Calculated properties

According to r2SCAN+rVV10 shifted to the HSE06 gap, CuSe3I (R-3m) has a long-wavelength limit of the optical refractive index n∞ of 2.80, an ion-clamped dielectric constant of 7.85, a real part of the complex refractive index at 589 nm of 3.22, a birefringence in the long-wavelength limit of 0.445, a birefringence Δn at 589 nm of 0.595 and a lowest photon energy with direct absorption coefficient α_dir ≥ 1 μm⁻¹ of 2.36 eV.

At the r2SCAN+rVV10 shifted to the HSE06 gap level, U3Fr2S8 (#12) shows a long-wavelength limit of the optical refractive index n∞ of 2.79, an ion-clamped dielectric constant of 7.80, a real part of the complex refractive index at 589 nm of 2.48, a birefringence in the long-wavelength limit of 1.452, a birefringence Δn at 589 nm of 0.473 and a lowest photon energy with direct absorption coefficient α_dir ≥ 1 μm⁻¹ of 0.65 eV.

According to r2SCAN+rVV10 shifted to the HSE06 gap, CuLaRaS3 (#63) has a long-wavelength limit of the optical refractive index n∞ of 2.38, an ion-clamped dielectric constant of 5.67, a real part of the complex refractive index at 589 nm of 2.52, a birefringence in the long-wavelength limit of 0.091, a birefringence Δn at 589 nm of 0.106 and a lowest photon energy with direct absorption coefficient α_dir ≥ 1 μm⁻¹ of 2.88 eV.

At the r2SCAN+rVV10 shifted to the HSE06 gap level, C36H16N4O2 (P-1) shows a long-wavelength limit of the optical refractive index n∞ of 2.54, an ion-clamped dielectric constant of 6.43, a birefringence in the long-wavelength limit of 1.823, a birefringence Δn at 589 nm of 2.419, a lowest photon energy with direct absorption coefficient α_dir ≥ 1 μm⁻¹ of 1.17 eV and a calculated absorption edge offset above Eg of 0.01 eV.

At the r2SCAN shifted to the HSE06 gap level, PbFCl-type praseodymium oxide chloride shows a long-wavelength limit of the optical refractive index n∞ of 1.99, an ion-clamped dielectric constant of 3.94, a real part of the complex refractive index at 589 nm of 2.02, a birefringence in the long-wavelength limit of 0.037, a birefringence Δn at 589 nm of 0.040 and a νd of 42.

At the r2SCAN+rVV10 shifted to the HSE06 gap level, Li2CsBr3 (#71) shows a long-wavelength limit of the optical refractive index n∞ of 1.73, an ion-clamped dielectric constant of 3.01, a real part of the complex refractive index at 589 nm of 1.76, a birefringence in the long-wavelength limit of 0.019, a birefringence Δn at 589 nm of 0.021 and a νd of 38.

According to r2SCAN+U shifted to the HSE06 gap, Ti2Rb5F12 (#1) has a long-wavelength limit of the optical refractive index n∞ of 1.46, an ion-clamped dielectric constant of 2.12, a real part of the complex refractive index at 589 nm of 1.46, a birefringence in the long-wavelength limit of 0.010, a birefringence Δn at 589 nm of 0.011 and a lowest photon energy with direct absorption coefficient α_dir ≥ 1 μm⁻¹ of 6.23 eV.

According to r2SCAN+rVV10 shifted to the HSE06 gap, Tb(OH)2Br (P21/m) has a long-wavelength limit of the optical refractive index n∞ of 1.90, an ion-clamped dielectric constant of 3.61, a real part of the complex refractive index at 589 nm of 1.93, a birefringence in the long-wavelength limit of 0.074, a birefringence Δn at 589 nm of 0.077 and a νd of 42.

According to r2SCAN+rVV10 shifted to the HSE06 gap, Sn3GeTe4 (R3m) has a long-wavelength limit of the optical refractive index n∞ of 6.15, an ion-clamped dielectric constant of 37.8, a real part of the complex refractive index at 589 nm of 4.43, a birefringence in the long-wavelength limit of 0.178, a birefringence Δn at 589 nm of 0.550 and a lowest photon energy with direct absorption coefficient α_dir ≥ 1 μm⁻¹ of 0.53 eV.

At the r2SCAN+U shifted to the HSE06 gap level, MnTl2F4 (#139) shows a long-wavelength limit of the optical refractive index n∞ of 1.83, an ion-clamped dielectric constant of 3.36, a real part of the complex refractive index at 589 nm of 1.87, a birefringence in the long-wavelength limit of 0.013, a birefringence Δn at 589 nm of 0.017 and a νd of 27.

At the r2SCAN+U shifted to the HSE06 gap level, La2FeInO6 (P21/c) shows a long-wavelength limit of the optical refractive index n∞ of 2.12, an ion-clamped dielectric constant of 4.48, a real part of the complex refractive index at 589 nm of 2.17, a birefringence in the long-wavelength limit of 0.030, a birefringence Δn at 589 nm of 0.034 and a νd of 26.

At the r2SCAN shifted to the HSE06 gap level, europium chlorapatite (Eu5P3O12Cl) shows a long-wavelength limit of the optical refractive index n∞ of 1.81, an ion-clamped dielectric constant of 3.27, a real part of the complex refractive index at 589 nm of 1.86, a birefringence in the long-wavelength limit of 0.011, a birefringence Δn at 589 nm of 0.013 and a νd of 20.

According to r2SCAN shifted to the HSE06 gap, Hf3CaRb2O8 (#160) has a long-wavelength limit of the optical refractive index n∞ of 1.77, an ion-clamped dielectric constant of 3.13, a real part of the complex refractive index at 589 nm of 1.79, a birefringence in the long-wavelength limit of 0.116, a birefringence Δn at 589 nm of 0.124 and a νd of 42.

According to r2SCAN+rVV10 shifted to the HSE06 gap, C12H20CuN12Na2O18 (#2) has a long-wavelength limit of the optical refractive index n∞ of 1.63, an ion-clamped dielectric constant of 2.67, a real part of the complex refractive index at 589 nm of 1.65, a birefringence in the long-wavelength limit of 0.283, a birefringence Δn at 589 nm of 0.298 and a νd of 50.

According to r2SCAN+rVV10 shifted to the HSE06 gap, CuNaRb4O2Se (#123) has a long-wavelength limit of the optical refractive index n∞ of 1.78, an ion-clamped dielectric constant of 3.17, a real part of the complex refractive index at 589 nm of 1.86, a birefringence in the long-wavelength limit of 0.021, a birefringence Δn at 589 nm of 0.029 and a lowest photon energy with direct absorption coefficient α_dir ≥ 1 μm⁻¹ of 3.10 eV.

According to r2SCAN shifted to the HSE06 gap, Bi4Te2O16I2Cl2 (#9) has a long-wavelength limit of the optical refractive index n∞ of 2.11, an ion-clamped dielectric constant of 4.43, a real part of the complex refractive index at 589 nm of 2.17, a birefringence in the long-wavelength limit of 0.060, a birefringence Δn at 589 nm of 0.069 and a νd of 23.

According to r2SCAN+rVV10 shifted to the HSE06 gap, C14H17N5 (#2) has a long-wavelength limit of the optical refractive index n∞ of 1.83, an ion-clamped dielectric constant of 3.35, a real part of the complex refractive index at 589 nm of 1.90, a birefringence in the long-wavelength limit of 0.503, a birefringence Δn at 589 nm of 0.607 and a νd of 15.

At the r2SCAN+rVV10 shifted to the HSE06 gap level, VN3S2Br2 (P-1) shows a long-wavelength limit of the optical refractive index n∞ of 2.45, an ion-clamped dielectric constant of 5.98, a real part of the complex refractive index at 589 nm of 2.65, a birefringence in the long-wavelength limit of 0.470, a birefringence Δn at 589 nm of 0.653 and a lowest photon energy with direct absorption coefficient α_dir ≥ 1 μm⁻¹ of 1.64 eV.

According to r2SCAN shifted to the HSE06 gap, BaTe2O6 (#63) has a long-wavelength limit of the optical refractive index n∞ of 2.01, an ion-clamped dielectric constant of 4.02, a real part of the complex refractive index at 589 nm of 2.06, a birefringence in the long-wavelength limit of 0.098, a birefringence Δn at 589 nm of 0.113 and a νd of 27.

At the r2SCAN+rVV10 shifted to the HSE06 gap level, Al2GaRbBr8 (#148) shows a long-wavelength limit of the optical refractive index n∞ of 1.84, an ion-clamped dielectric constant of 3.37, a real part of the complex refractive index at 589 nm of 1.88, a birefringence in the long-wavelength limit of 0.007, a birefringence Δn at 589 nm of 0.008 and a νd of 25.

According to r2SCAN+U+rVV10 shifted to the HSE06 gap, Mn3MgCl8 (#166) has a long-wavelength limit of the optical refractive index n∞ of 1.79, an ion-clamped dielectric constant of 3.20, a real part of the complex refractive index at 589 nm of 1.82, a birefringence in the long-wavelength limit of 0.041, a birefringence Δn at 589 nm of 0.044 and a νd of 43.

At the r2SCAN+U shifted to the HSE06 gap level, CrVO3 (P1) shows a long-wavelength limit of the optical refractive index n∞ of 2.35, an ion-clamped dielectric constant of 5.53, a real part of the complex refractive index at 589 nm of 2.56, a birefringence in the long-wavelength limit of 0.056, a birefringence Δn at 589 nm of 0.214 and a lowest photon energy with direct absorption coefficient α_dir ≥ 1 μm⁻¹ of 2.16 eV.

According to r2SCAN+rVV10 shifted to the HSE06 gap, PtY7Br12 (#148) has a long-wavelength limit of the optical refractive index n∞ of 2.75, an ion-clamped dielectric constant of 7.57, a real part of the complex refractive index at 589 nm of 2.56, a birefringence in the long-wavelength limit of 0.388, a birefringence Δn at 589 nm of 1.084 and a lowest photon energy with direct absorption coefficient α_dir ≥ 1 μm⁻¹ of 0.80 eV.

According to r2SCAN shifted to the HSE06 gap, BiAgY2O6 (#146) has a long-wavelength limit of the optical refractive index n∞ of 2.11, an ion-clamped dielectric constant of 4.44, a real part of the complex refractive index at 589 nm of 2.25, a birefringence in the long-wavelength limit of 0.034, a birefringence Δn at 589 nm of 0.056 and a lowest photon energy with direct absorption coefficient α_dir ≥ 1 μm⁻¹ of 2.26 eV.

At the r2SCAN shifted to the HSE06 gap level, NaAcTiO4 (P4/nmm) shows a long-wavelength limit of the optical refractive index n∞ of 1.99, an ion-clamped dielectric constant of 3.95, a real part of the complex refractive index at 589 nm of 2.03, a birefringence in the long-wavelength limit of 0.037, a birefringence Δn at 589 nm of 0.033 and a νd of 33.

At the r2SCAN+rVV10 shifted to the HSE06 gap level, C16H14CuN8 (#14) shows a long-wavelength limit of the optical refractive index n∞ of 1.85, an ion-clamped dielectric constant of 3.43, a real part of the complex refractive index at 589 nm of 1.90, a birefringence in the long-wavelength limit of 0.246, a birefringence Δn at 589 nm of 0.280 and a νd of 22.

According to r2SCAN+rVV10 shifted to the HSE06 gap, HgBa4I5 (#71) has a long-wavelength limit of the optical refractive index n∞ of 2.51, an ion-clamped dielectric constant of 6.32, a real part of the complex refractive index at 589 nm of 2.00, a birefringence in the long-wavelength limit of 0.165, a birefringence Δn at 589 nm of 0.935 and a lowest photon energy with direct absorption coefficient α_dir ≥ 1 μm⁻¹ of 0.71 eV.

According to r2SCAN+U shifted to the HSE06 gap, HfCrNaO4 (#74) has a long-wavelength limit of the optical refractive index n∞ of 1.91, an ion-clamped dielectric constant of 3.65, a real part of the complex refractive index at 589 nm of 1.95, a birefringence in the long-wavelength limit of 0.016, a birefringence Δn at 589 nm of 0.016 and a νd of 37.

According to r2SCAN+rVV10 shifted to the HSE06 gap, C11H6Cl2FN (#2) has a long-wavelength limit of the optical refractive index n∞ of 1.84, an ion-clamped dielectric constant of 3.37, a real part of the complex refractive index at 589 nm of 1.89, a birefringence in the long-wavelength limit of 0.404, a birefringence Δn at 589 nm of 0.463 and a νd of 20.

At the r2SCAN shifted to the HSE06 gap level, Na2DyPuO6 (R3) shows a long-wavelength limit of the optical refractive index n∞ of 2.13, an ion-clamped dielectric constant of 4.55, a real part of the complex refractive index at 589 nm of 2.26, a birefringence in the long-wavelength limit of 0.000, a birefringence Δn at 589 nm of 0.002 and a νd of 11.

At the r2SCAN+rVV10 shifted to the HSE06 gap level, C22H28N4O6 (#2) shows a long-wavelength limit of the optical refractive index n∞ of 1.70, an ion-clamped dielectric constant of 2.88, a real part of the complex refractive index at 589 nm of 1.73, a birefringence in the long-wavelength limit of 0.257, a birefringence Δn at 589 nm of 0.281 and a νd of 33.

At the r2SCAN shifted to the HSE06 gap level, SnZn3F8 (#8) shows a long-wavelength limit of the optical refractive index n∞ of 1.55, an ion-clamped dielectric constant of 2.39, a real part of the complex refractive index at 589 nm of 1.57, a birefringence in the long-wavelength limit of 0.037, a birefringence Δn at 589 nm of 0.043 and a νd of 36.